DFT results

| formula | space group | case | functional | remark | result |
|---|---|---|---|---|---|
| ordered CdTe0.875Se0.125 | #216 | - | r2SCAN+rVV10 | - | energy above hull (E_hull) 7 meV per atom; crystal binding energy relative to isolated atoms 2.46 eV/atom; density 5.75 g/cc; E_form (SOC) -0.529 eV/atom |
| GaAl5Sb6 | R3 | neutral Ga-on-Al antisite (site 2 of 3), 48-atom cell, from the pure elements | optB88-vdW | doubtful: it includes the strain energy of another functional's geometry | E_form 0.30 eV |
| Y2Ni4Ga3Si | #115 | - | DFT-r2SCAN | - | product of resistivity and electron mean free path along the least favourable axis 20.6 ×10⁻¹⁶ Ω m²; degree of spin polarization of the current 14 % |
| CuAg2In7 | #139 | no spin | DFT-r2SCAN | - | density 7.87 g/cc; crystal binding energy relative to isolated atoms 2.65 eV/atom; density of states at the Fermi level 0.347 per eV per atom |